DFT results

At the r²SCAN level, CuNb2O6 in Pbcn shows a heat capacity at 50 K and constant volume of 20.7 J/(mol K), a heat capacity at 100 K and constant volume of 66.6 J/(mol K), a heat capacity at 200 K and constant volume of 134.1 J/(mol K), a heat capacity at 298 K and constant volume of 169.2 J/(mol K), a heat capacity at 600 K and constant volume of 207.0 J/(mol K) and a heat capacity at 1000 K and constant volume of 217.8 J/(mol K).
According to r2SCAN+rVV10, K4La3NpSe8 in R-3m has an entropy of lattice vibrations at 50 K of 91 J/(mol K), an entropy of lattice vibrations at 100 K of 266 J/(mol K), an entropy of lattice vibrations at 200 K of 507 J/(mol K), an entropy of lattice vibrations at 298 K of 659 J/(mol K), an entropy of lattice vibrations at 600 K of 934 J/(mol K) and an entropy of lattice vibrations at 1000 K of 1138 J/(mol K).
At the r²SCAN level, tetragonal CaMg₄Sn₂ in P4₂/mnm shows an energy above the hull (EAH) of 54 meV atom⁻¹, a crystal binding energy relative to isolated atoms of 2.54 eV per atom, a DOS(EF) of 0.36 per eV per atom, a bare Sommerfeld coefficient of 6.02 mJ/(mol K²), a ρ_calc of 3.51 g/cm3 and a formation energy per atom including spin-orbit coupling of -0.337 eV per atom.
At the GGA-PBEsol level, trigonal InAl₂PAs₂ in P3m1 shows a S(298.15 K) of 177.36 J/(mol K).
At the PBEsol+DMFT level, orthorhombic Cr₂InB₂ in Cmmm (uniaxially strained by +1.5% along [010]) shows a Sommerfeld coefficient of 12.085 mJ/(mol K²).
According to r2SCAN+rVV10, NbV2Te6 in C2/m has an energy above the hull (EAH) of 65 meV atom⁻¹, a crystal binding energy relative to isolated atoms of 4.00 eV per atom, a DOS(EF) of 0.43 per eV per atom, a bare Sommerfeld coefficient of 9.09 mJ/(mol K²), a ρ_calc of 6.79 g/cm3 and a formation energy per atom including spin-orbit coupling of -0.480 eV per atom.
At the r²SCAN level, tetragonal La₂Pt₃AuGa₄ in P-4m2 shows an energy above the hull (EAH) of 9 meV atom⁻¹, a crystal binding energy relative to isolated atoms of 4.96 eV per atom, a DOS(EF) of 0.60 per eV per atom, a bare Sommerfeld coefficient of 14.0 mJ/(mol K²), a ρ_calc of 11.18 g/cm3 and a formation energy per atom including spin-orbit coupling of -0.989 eV per atom.
At the r²SCAN level, monoclinic CuAg₂Al₃O₆ in C2/m shows a direction-averaged CLTE at 300 K of 6.825 ×10⁻⁶ K⁻¹, a Gruneisen gamma at 300 K of 1.277, a constant-pressure heat capacity (Cp) at 300 K of 217.4 J/(mol K) and a S(298.15 K) of 204.5 J/(mol K).
According to r²SCAN, tetragonal Ni₉AlSi₂ in P4/mmm has an energy above the hull (EAH) of 1 meV atom⁻¹, a crystal binding energy relative to isolated atoms of 5.00 eV per atom, a DOS(EF) of 0.62 per eV per atom, a bare Sommerfeld coefficient of 17.4 mJ/(mol K²) and a ρ_calc of 8.00 g/cm3.
At the r²SCAN level, Au3Zn2In2 in C2/m shows an energy above the hull (EAH) of 72 meV atom⁻¹, a crystal binding energy relative to isolated atoms of 2.77 eV per atom, a DOS(EF) of 0.29 per eV per atom, a bare Sommerfeld coefficient of 4.83 mJ/(mol K²), a ρ_calc of 11.77 g/cm3 and a formation energy per atom including spin-orbit coupling of -0.204 eV per atom.
At the r²SCAN level, rhombohedral K₆CdF₁₂ in R-3 shows an energy above the hull (EAH) of 46 meV atom⁻¹, a crystal binding energy relative to isolated atoms of 3.15 eV per atom, a DOS(EF) of 0.52 per eV per atom, a bare Sommerfeld coefficient of 23.4 mJ/(mol K²) and a ρ_calc of 2.61 g/cm3.
At the r2SCAN+rVV10 level, La4BBrCl4 in C2/m shows an energy above the hull (EAH) of 39 meV atom⁻¹, a crystal binding energy relative to isolated atoms of 4.93 eV per atom, a DOS(EF) of 0.46 per eV per atom, a bare Sommerfeld coefficient of 10.9 mJ/(mol K²) and a ρ_calc of 4.36 g/cm3.
At the r²SCAN level, hexagonal FePt₃O₈ in P6₃mc shows a heat capacity at 50 K and constant volume of 28 J/(mol K), a heat capacity at 100 K and constant volume of 76 J/(mol K), a heat capacity at 200 K and constant volume of 163 J/(mol K), a heat capacity at 298 K and constant volume of 218 J/(mol K), a heat capacity at 600 K and constant volume of 275 J/(mol K) and a heat capacity at 1000 K and constant volume of 290 J/(mol K).
According to PBEsol+DMFT, ZrNi7 in P-6m2 has a Sommerfeld coefficient of 61.688 mJ/(mol K²).
At the r²SCAN level, SrSe2O5 in P-1 shows an entropy of lattice vibrations at 50 K of 20.8 J/(mol K), an entropy of lattice vibrations at 100 K of 63.2 J/(mol K), an entropy of lattice vibrations at 200 K of 137.6 J/(mol K), an entropy of lattice vibrations at 298 K of 195.2 J/(mol K), an entropy of lattice vibrations at 600 K of 315.2 J/(mol K) and an entropy of lattice vibrations at 1000 K of 412.0 J/(mol K).
At the PBEsol+DMFT level, tetragonal Ta₂V₂Si₄Sb₃P in I4mm shows a Sommerfeld coefficient of 9.32 mJ/(mol K²).
According to PBEsol+DMFT, tetragonal AgPd₂Sn in P4/mmm has a Sommerfeld coefficient of 3.896 mJ/(mol K²).
At the r2SCAN+rVV10, quasi-harmonic to first order, at constant pressure, with the electrons' part, if any level, trigonal CaCd₂As₂ in P-3m1 shows a heat capacity at constant pressure at 300 K (r2SCAN) of 122.5 J/(mol K).
According to PBEsol+DMFT, orthorhombic Sr₂RuRhFe₂Si₄ in C222 has a Sommerfeld coefficient of 24.95 mJ/(mol K²).
According to GGA-PBEsol, HfO2 in P42/nmc (at 5 GPa) has a lowest zone-center optical phonon frequency (negative if imaginary) of 110.0 cm^-1, a direction-averaged CLTE at 300 K of 8.578 ×10⁻⁶ K⁻¹, an in-plane (⊥ c) coefficient of linear thermal expansion at 300 K of 7.509 ×10⁻⁶ K⁻¹, a CTE ∥ c at 300 K of 10.71 ×10⁻⁶ K⁻¹, a Gruneisen gamma at 300 K of 2.002 and a constant-pressure heat capacity (Cp) at 300 K of 56.85 J/(mol K). Experiment gives HfO2 (phase not stated) at ambient pressure a linear thermal expansion coefficient of 6.5 10⁻⁶/K (technical insulator ceramic), a linear thermal expansion coefficient of 6.3 10⁻⁶/K, a linear thermal expansion coefficient of 6.5 10⁻⁶/K and a heat capacity of 60.25 J/(mol K) (298.15 K).
At the r2SCAN+U+rVV10 level, Cs4Bi2MnCl12 in R-3m shows an entropy of lattice vibrations at 50 K of 192 J/(mol K), an entropy of lattice vibrations at 100 K of 410 J/(mol K), an entropy of lattice vibrations at 200 K of 695 J/(mol K), an entropy of lattice vibrations at 298 K of 874 J/(mol K), an entropy of lattice vibrations at 600 K of 1201 J/(mol K) and an entropy of lattice vibrations at 1000 K of 1440 J/(mol K).
At the PET-OMAD-S (machine-learned potential) level, orthorhombic Sc₂Te₃ in Immm shows a lowest zone-center optical phonon frequency (negative if imaginary) of 55.49 cm^-1, a direction-averaged CLTE at 300 K of 19.88 ×10⁻⁶ K⁻¹, a Gruneisen gamma at 300 K of 1.383, a constant-pressure heat capacity (Cp) at 300 K of 123.00 J/(mol K) and a S(298.15 K) of 206.00 J/(mol K).
At the r²SCAN level, monoclinic BaSb₂B₄O₁₂ in C2/c shows a heat capacity at 50 K and constant volume of 48 J/(mol K), a heat capacity at 100 K and constant volume of 118 J/(mol K), a heat capacity at 200 K and constant volume of 220 J/(mol K), a heat capacity at 298 K and constant volume of 289 J/(mol K), a heat capacity at 600 K and constant volume of 395 J/(mol K) and a heat capacity at 1000 K and constant volume of 441 J/(mol K).
According to PBEsol+DMFT, hexagonal Zr₆CrAs₂ in P-62m has a Sommerfeld coefficient of 20.763 mJ/(mol K²).
At the r²SCAN level, Zr3CoAl3Si2 in P-62m shows an energy above the hull (EAH) of 47 meV atom⁻¹, a crystal binding energy relative to isolated atoms of 5.37 eV per atom, a DOS(EF) of 0.44 per eV per atom, a bare Sommerfeld coefficient of 9.27 mJ/(mol K²) and a ρ_calc of 5.27 g/cm3.
According to r²SCAN, Cu₁₀Sn₃ co-doped with Au (10 of 20 Cu sites) and Zn (2 of 6 Sn sites) (remark: it fails the test of stability) has a volume change on formation from the elements of -3.61 %, a formation energy relative to the pure elements of -0.0540 eV/atom and a ΔE vs. competing phases of 0.063 eV/atom.
At the r²SCAN level, hexagonal SrAlSi in P-6m2 shows a volume V at T = 300 K of 25.28 Å^3/atom, a density ρ at T = 300 K of 3.12 g/cm3, a B_static of 52 GPa, a B(0 K) of 51 GPa, a B(300 K) of 50 GPa and a heat capacity at constant pressure (T = 300 K) of 70.2 J/(mol K).
According to r²SCAN, Sc6TeSe3 in P21/m has an energy above the hull (EAH) of 89 meV atom⁻¹, a crystal binding energy relative to isolated atoms of 4.69 eV per atom, a DOS(EF) of 0.47 per eV per atom, a bare Sommerfeld coefficient of 11.2 mJ/(mol K²), a ρ_calc of 4.71 g/cm3 and a formation energy per atom including spin-orbit coupling of -1.288 eV per atom.
According to r²SCAN, Zr2Tc in Cmcm has an energy above the hull (EAH) of 0.0 meV atom⁻¹, a crystal binding energy relative to isolated atoms of 6.19 eV per atom, a DOS(EF) of 0.67 per eV per atom, a bare Sommerfeld coefficient of 4.74 mJ/(mol K²) and a ρ_calc of 7.91 g/cm3.
At the r2SCAN+DMFT at 600 K with a fixed double counting, paramagnetic level, β-MoB shows a paramagnetic DMFT band gap of 0.0 eV, a DMFT mass enhancement 1/Z of 1.09, a DMFT electronic specific heat coefficient per formula unit of 2.1 mJ/(mol K²), a largest instantaneous local magnetic moment along one axis from DMFT of 1.71 μ_B and a largest long-lived local moment along one axis in paramagnetic DMFT of 0.09 μ_B. As measured, it has a band gap of 0 eV (β, metallic, no gap). As measured, MoB (phase not stated) has a Sommerfeld coefficient of 2.32 mJ/(mol K²).
According to harmonic phonons (r2SCAN+U, with PBEsol+U's Born charges), orthorhombic VO in Pmmn has a ratio of upper to lower edge of the lowest phonon band gap (r2SCAN+U, 1 if no gap) of 1.15, a r2SCAN+U ZPE of 64.6 meV atom⁻¹, a vibrational entropy at 298 K (r2SCAN+U) of 34.0 J/(mol K) and a harmonic lattice specific heat at T = 298 K at the r²SCAN+U level of 39.2 J/(mol K). Experiment gives VO (B1, Fm-3m) a standard entropy of 38.9 J/(mol K) (298 K). Experiment gives VO (Fm-3m) a heat capacity of 45.5 J/(mol K) (298.15 K).
At the PET-MAD, harmonic, at constant volume, on a structure that the potential relaxed and DFT didn't level, orthorhombic Ca₂Sc₂O₅ in Cmcm shows a harmonic heat capacity at 298 K by a learned potential of 179.1 J/(mol K).